Simulation summary

formula, symmetry, functional, result
A-type yttria, P3̄m1, PET-OMat-S+D3(BJ) (machine-learned potential), unit cell volume 67.29 Å³; number of atoms in the cell 5; volume per atom 13.46 Å³
orthorhombic AlNiScZn, Imm2, r2SCAN, unit cell volume 117.0 Å³; number of atoms in the cell 8; volume per atom 14.62 Å³
tetragonal Ge₂WZr₂, P4/mbm, PBEsol, unit cell volume 173.9 Å³; number of formula units Z 2
1T-VSe2, P-3m1, r2SCAN+rVV10, unit cell volume (3 atoms) 61.59 Å³; volume per atom 20.53 Å³
trigonal LiNaTe₂Zn, P3m1, PET-MAD-S 1.6+D3(BJ) (machine-learned potential), unit cell volume (5 atoms) 125.5 Å³
PdGeS2Se, C2/m, rev-vdW-DF2, unit cell volume 449.4 Å³; number of atoms in the cell 20; volume per atom 22.47 Å³
orthorhombic Au₅Cs₄Na, Amm2, r2SCAN, unit cell volume 722.6 Å³; number of formula units Z 2
trigonal CdHf, P3̄m1, r2SCAN, unit cell volume 87.84 Å³; number of formula units Z 2
rock-salt potassium fluoride, -, PET-OMat-S (machine-learned potential), unit cell volume (Z = 4) 159.4 Å³
GdLuAl2O6, Pmn21, r2SCAN, unit cell volume (Z = 2) 203.2 Å³; volume per atom 10.16 Å³
La4Zn2In, R-3m, PBEsol, "unit cell volume (hexagonal axes, 21 atoms) 592.6 Å³"
rhombohedral KHF₂ (potassium hydrogen difluoride), R3̄m, SevenNet-0 (machine-learned potential), unit cell volume (hexagonal axes) 214.4 Å³; number of atoms in the cell 12
trigonal IrRu₃, P3m1, PET-OMAD-S (machine-learned potential), unit cell volume 161.8 Å³; number of atoms in the cell 12
tetragonal AgTi₄, I4/mmm, HSE06, unit cell volume 172.5 Å³; number of atoms in the cell 10
orthorhombic GeC (germanium carbide), Imm2, rev-vdW-DF2, unit cell volume (Z = 8) 242.1 Å³
rhombohedral In₄O₉Sr₃, R32, SevenNet-0+D3(BJ) (machine-learned potential), unit cell volume (hexagonal axes) 715.2 Å³; number of formula units Z 3
2H-tantalum diselenide, P6₃/mmc, LDA, unit cell volume 125.0 Å³; number of formula units Z 2; volume per atom 20.83 Å³
orthorhombic Au₃Ta, Pmmn, HSE06, unit cell volume (Z = 2) 137.3 Å³; volume per atom 17.17 Å³
BaPt, Pnma, r2SCAN, unit cell volume 236.2 Å³; number of atoms in the cell 8
cubic Laves phase ytterbium dialuminide, -, r2SCAN, unit cell volume 479.3 Å³; number of formula units Z 8; volume per atom 19.97 Å³
monoclinic CsLiRbSb, P2₁/m, PBEsol, unit cell volume 317.6 Å³; number of formula units Z 2
hexagonal CsCaBr₃ (caesium calcium bromide), P6₃/mmc, r2SCAN, unit cell volume (Z = 2) 379.7 Å³
FeZrF6, P-1, r2SCAN+U, unit cell volume 123.4 Å³; number of atoms in the cell 8
monoclinic AlAs₂Ga₇Sb₆, Pm, PBEsol, unit cell volume 434.5 Å³; number of atoms in the cell 16
trigonal Ge₅Te₃, P3̄m1, r2SCAN+rVV10, unit cell volume 2153 Å³; number of atoms in the cell 80
Hf3ZrO8, P-4m2, PBEsol, unit cell volume 131.3 Å³; number of atoms in the cell 12
tetragonal CaGeN₂, P4₁2₁2, r2SCAN, unit cell volume (Z = 4) 216.3 Å³
cubic PbHfO3, Pm-3m, r2SCAN, unit cell volume 70.55 Å³; number of atoms in the cell 5
alpha-thallium metal, -, HSE06+D3, unit cell volume 55.40 Å³; number of atoms in the cell 2
orthorhombic K₃O₅W, Pnma, r2SCAN+U, unit cell volume 711.7 Å³; number of atoms in the cell 36; volume per atom 19.77 Å³
MnS, P63/mmc, PET-OMat-S (machine-learned potential), unit cell volume (Z = 2) 60.39 Å³
orthorhombic Ce₂Cu₂O₂STe, Imma, r2SCAN, unit cell volume 582.4 Å³; number of atoms in the cell 32